compound	symmetry	system	theory	work function [eV]
Y2NbCo2	Immm	(001) surface	DFT (r2SCAN)	2.3
manganese tetraboride	Pnnm, #58	(010) slab, outermost layer B, subsurface B and Mn	DFT (r2SCAN)	5.2
maslovite (PtBiTe)	-	(100) slab, outermost layer BiTe, subsurface 2 Pt	r2SCAN+rVV10	4.4
AgS2	Pa-3, #205	(001) slab, 6.1 Å film	DFT (LDA)	5.5
YNi3Al9	R32	(0001) surface, ending in half a plane of Al over 3 Al and 3 Ni	DFT (r2SCAN)	4.0
Al8Fe4Zr	I4/mmm, #139	(101) slab, outermost layer Al, subsurface Al and Fe2Al2	DFT (r2SCAN)	4.2
Ta3B2	P4/mbm, #127	(001) slab, outermost layer TaB2, subsurface 2 Ta	DFT (r2SCAN)	3.8
SrBaF2	R-3m, #166	(11-20) slab, 6.6 Å film	r2SCAN+SOC	2.1
CaGe	Cmcm, #63	(010) slab	DFT (r2SCAN)	2.0
wurtzite BAs	P63mc	(10-11) surface, ending in B over As	DFT (r2SCAN)	5.1
Sn2Ba3	P4/mbm, #127	(001) slab	r2SCAN+rVV10	2.4
TiCuSn	P63mc	(10-12) surface, ending in Cu over Sn and 2 Ti	DFT (r2SCAN)	4.2
UV2Al20	Fd-3m	(110) surface, ending in half a plane of VAl over 2 Al	DFT (r2SCAN)	4.2
Ta9Co2S6	P-62m, #189	(10-11) slab, outermost layer Ta, subsurface S	DFT (r2SCAN)	3.9
RbHf6Si6Sb4Te2	I4/mmm	(001) surface	r2SCAN+rVV10	2.2
CuMn3Ca2Ge4	P-4m2, #115	(101) slab, outermost layer 2 Mn, subsurface 2 Ge	DFT (r2SCAN)	4.1
Ga2Fe5Si	I4/mmm, #139	(114) slab	DFT (r2SCAN)	4.7
Zn2RbSb2	P-3m1, #164	(0001) slab	DFT (r2SCAN)	1.2
Pt3MnCa2Ge4	P-4m2, #115	(001) slab, outermost layer half a plane of Ca, subsurface Pt	DFT (r2SCAN)	2.6
GaCuY2	-	(110)-oriented film, about 7 Å thick, with Au for the outermost Ga	rev-vdW-DF2	3.6
InAgCuY	F-43m, #216	(100) slab, outermost layer half a plane of CuAg, subsurface YIn	DFT (r2SCAN)	3.9
TlAgO2	R-3m, #166	(10-10) slab, 9.9 Å film	DFT-PBEsol	5.8
Ta3Ni2Si	Fd-3m	(100) surface, ending in half a plane of Si over 2 Ni	DFT (r2SCAN)	4.8
U2Co2In	P4/mbm	(100) surface, ending in U over Co	DFT (r2SCAN)	3.0